Computed values

Calculations on the (10-10) surface of CdSn3Se4 in R-3m (4.8 Å film) with r²SCAN (remark: doubtful: the cells may differ in a second way, such as a distortion that only some of them made, so their differences needn't come from the stated change) yield a surface IP of 4.55 eV.

With HSE, we obtain for tetragonal Pt₉AuSn₂ in P4/mmm a lowest optical-branch frequency at the BZ center (negative for an imaginary mode) of 42.45 cm⁻¹.

Calculations on Na2SbBr5 in C2 with r2SCAN+rVV10 yield a hull distance of 50 meV atom⁻¹, a crystal binding energy relative to isolated atoms of 2.74 eV atom⁻¹, a mass per unit volume of 3.78 g/cm3 and a SOC-corrected formation energy of -1.175 eV atom⁻¹.

With r²SCAN, we obtain for triclinic NaGd(SeO₄)₂ in P-1 a hole mass 21° off the ab-plane normal of 3.7 m₀, a hole effective mass mh* at 15° to the [111] axis of 6.7 m₀ and a hole effective mass mh* at 13° to the [1−10] axis of 46 m₀.

Calculations on monoclinic Bi₃SbTe₆(10-1) in P2₁/m (outermost layer Te, subsurface Bi, from the bulk band edges) with r2SCAN+rVV10 yield a surface IP of 5.23 eV.

Calculations on hexagonal Eu₅Bi₃ in P6₃/mcm with r2SCAN+rVV10 yield an average Bader volume of Eu of 26.1 Å3 and an average Bader volume of Bi of 48.4 Å3.

With MS-PBEl, we obtain for orthorhombic Mg₃As₂O₈ in Cmce a direction-averaged hole mass mh (harmonic mean) of 2.585 m₀.

With PBE0, we obtain for rhombohedral LiNGeO in R-3 a theoretical energy gap of 3.25 eV.